First-principles data

r2SCAN with hybrid band edges predicts that amorphous Al0.9Sr0.1O1.45 on GaN (remark: a learned potential made the glass) has a hole barrier of 1.734 eV.
r2SCAN+rVV10 with HSE06 band edges gives P21/m Ta2Se3(10-1) on Fm-3m PbS(110) (remark: this method failed a lab check: a barrier's change between two metals on one substrate) a hole barrier of 0.40 eV.
r2SCAN with HSE06 band edges predicts that ScAg on β-Ga2O3(001) (remark: this method failed its lab check) has a hole barrier of 4.32 eV.
r2SCAN with HSE06 band edges predicts that the crystalline TiWN2/Al2O3 interface, interfacial oxygen 4.5 nm⁻² (remark: a learned potential made the glass; doubtful) has a hole barrier of 3.082 eV.
r2SCAN with HSE06 band edges gives the crystalline MoZrC2/ZrO2 interface, interfacial oxygen 4.5 nm⁻² (remark: a learned potential made the glass; doubtful) a hole barrier of 3.937 eV.
r2SCAN with HSE06 band edges predicts that the Ti3Hf/HfO2 interface (remark: a learned potential made the glass; doubtful) has a hole barrier of 4.382 eV.
r2SCAN with hybrid band edges predicts that a film of Nb2Ti2O9 on GaN (remark: a learned potential made the glass) has a hole barrier of 1.409 eV.
r2SCAN with HSE06 band edges predicts that the V3Tl/ZrO2 interface (remark: a learned potential made the glass; doubtful) has a hole barrier of 3.779 eV.
r2SCAN with HSE06 band edges predicts that MoSb on amorphous HfO2 (remark: a learned potential made the glass; doubtful) has a hole barrier of 3.122 eV.
r2SCAN with hybrid band edges gives a film of SnTiO4 on GaN (remark: a learned potential made the glass) a hole barrier of 1.157 eV.
r2SCAN with HSE06 band edges predicts that the crystalline Hf3Ta/ZrO2 interface, interfacial oxygen 2 nm⁻² (remark: a learned potential made the glass; doubtful) has a hole barrier of 4.291 eV.
r2SCAN with hybrid band edges predicts that a film of Ga0.8La0.2O1.5 on GaN (remark: a learned potential made the glass) has a hole barrier of 0.968 eV.
r2SCAN+rVV10 with HSE06 band edges predicts that an orthorhombic SrSn(001)/cubic PbS(110) Schottky contact (remark: this method failed a lab check: a barrier's change between two metals on one substrate) has a hole barrier of 0.276 eV.
r2SCAN with hybrid band edges predicts that a film of P0.7Ga0.3O2.2 on GaN (remark: a learned potential made the glass) has a hole barrier of 1.928 eV.
r2SCAN with hybrid band edges gives a film of Al0.8Zr0.2O1.16N0.29 on 4H-SiC (remark: a learned potential made the glass) a hole barrier of 1.939 eV.
r2SCAN+rVV10 with HSE06 band edges gives a hexagonal LaZn5(10-10)/cubic CsPbBr3(100) Schottky contact (remark: this method failed a lab check: a barrier's change between two metals on one substrate) a hole barrier of 0.78 eV.
r2SCAN+rVV10 with HSE06 band edges gives Fm-3m Ag(111) on Fm-3m PoO2(111) (remark: this method failed a lab check: a barrier's change between two metals on one substrate) a hole barrier of 2.56 eV.
r2SCAN with hybrid band edges gives a film of Pr2Si2O7 on GaN (remark: a learned potential made the glass; 4f levels left out) a hole barrier of 0.878 eV.
r2SCAN with HSE06 band edges predicts that crystalline Re3Hf on amorphous ZrO2 with 4.5 O/nm² between them (remark: a learned potential made the glass; doubtful) has a hole barrier of 3.748 eV.
r2SCAN with hybrid band edges predicts that amorphous Ti0.7Al0.3O1.85 on GaN (remark: a learned potential made the glass) has a hole barrier of 1.143 eV.
r2SCAN with HSE06 band edges gives the Mo3Ni/HfSiO4 interface (remark: a learned potential made the glass; doubtful) a hole barrier of 4.42 eV.
r2SCAN with HSE06 band edges gives the crystalline Ru3Os/Al2O3 interface (remark: a learned potential made the glass; doubtful) a hole barrier of 3.764 eV.
r2SCAN with HSE06 band edges gives crystalline Pt3Ir on amorphous ZrO2 with 7 O/nm² between them (remark: a learned potential made the glass; doubtful) a hole barrier of 1.496 eV.
r2SCAN with hybrid band edges predicts that a film of Sr0.8Zr0.2O1.2 on GaN (remark: a learned potential made the glass) has a hole barrier of 0.273 eV.